Formula	Space group	Functional	Result
monoclinic Na2AlScSe4	P2/m	GGA-PBEsol	cell volume V (Z = 1) 173.9 Å³; volume per atom 21.74 Å³
In4GaN5	I-4	SOGGA11	cell volume V 295.2 Å³; number of formula units Z 2
orthorhombic GaAsO4	C2221	GGA-PBEsol	cell volume V (Z = 4) 360.8 Å³
Cu2FeIrO4	P-3m1	r2SCAN+U	cell volume V (8 atoms) 95.12 Å³
hexagonal Sr3SnO	P63/mmc	r²SCAN	cell volume V 279.5 Å³; number of atoms in the cell 10
cubic MgO	Fm-3m	MACE-MPA-0+D3(BJ) (machine-learned potential)	cell volume V (8 atoms) 74.64 Å³; volume per atom 9.329 Å³
monoclinic HfB	C2/m	GGA-PBE	cell volume V 314.6 Å³; number of formula units Z 12; volume per atom 13.11 Å³
Ge7Si3	R3m	Tersoff (force field)	cell volume V (hexagonal axes) 654.1 Å³; number of formula units Z 3; volume per atom 21.80 Å³
LiGePSe	R3m	GGA-PBEsol	cell volume V (hexagonal axes) 253.9 Å³; number of formula units Z 3; volume per atom 21.16 Å³
ScPt2Sn	Fm-3m	r²SCAN	cell volume V (Z = 4) 284.6 Å³; volume per atom 17.79 Å³
monoclinic AgAsSeS	Pc	r²SCAN	cell volume V (8 atoms) 180.4 Å³
Cd2PdPtH8	C2/m	r²SCAN	cell volume V 239.6 Å³; number of formula units Z 2
tetragonal Ba2BiTaO6	I4/m	r²SCAN	cell volume V (Z = 2) 315.2 Å³; volume per atom 15.76 Å³
orthorhombic Ti3Ag	Imm2	EAM (force field)	cell volume V (Z = 2) 143.2 Å³
TaPtSi	P21/m	r2SCAN+SOC	cell volume V 92.37 Å³; number of formula units Z 2; volume per atom 15.39 Å³
triclinic Cu2ZrCl6	P-1	r2SCAN+D4	cell volume V 204.3 Å³; number of atoms in the cell 9; volume per atom 22.70 Å³
β-InSe	P63/mmc	PBE+D3(BJ)	cell volume V (8 atoms) 236.3 Å³
tetragonal Ir4Pt5	I4/mmm	r²SCAN	cell volume V 267.0 Å³; number of formula units Z 2
orthorhombic TcRu3	Pmm2	r²SCAN	cell volume V 54.60 Å³; number of atoms in the cell 4
Cd3S2Se	P3m1	PBE+D3(BJ)	cell volume V (6 atoms) 156.4 Å³
stannite Cu2CdSnSe4	I-42m	HISS	cell volume V (Z = 2) 392.2 Å³
orthorhombic FeOCl	Pmmn	rev-vdW-DF2	cell volume V 94.22 Å³; number of atoms in the cell 6
SrBeAsH	P3m1	PBEsol+D3(BJ)	cell volume V (4 atoms) 60.69 Å³; volume per atom 15.17 Å³
trigonal Ga2O3	P3121	PET-OMAD-S (machine-learned potential)	cell volume V (15 atoms) 199.9 Å³
C4O2Se4	P21/c	r2SCAN+D3(BJ)	cell volume V 379.8 Å³; number of formula units Z 2; volume per atom 18.99 Å³
monoclinic Mo4AsP3	Pm	optPBE-vdW	cell volume V 123.1 Å³; number of formula units Z 1
SnGe3Se4	Cmmm	PET-OMAD-S (machine-learned potential)	cell volume V 362.3 Å³; number of formula units Z 2
cubic V6NiPd	Pm-3	r²SCAN	cell volume V (8 atoms) 105.4 Å³
trigonal La3HfSb5	P-31m	r2SCAN+rVV10	cell volume V 559.4 Å³; number of atoms in the cell 18; volume per atom 31.08 Å³
orthorhombic RbGdZnSe3	Cmcm	r2SCAN+rVV10	cell volume V (24 atoms) 681.8 Å³; volume per atom 28.41 Å³
rhombohedral WSTe	R3m	PBE+D3(BJ)	cell volume V (hexagonal axes) 185.1 Å³; number of atoms in the cell 9
tetragonal LaBiPb2	P4/mmm	DFT-LDA	cell volume V 114.3 Å³; number of atoms in the cell 4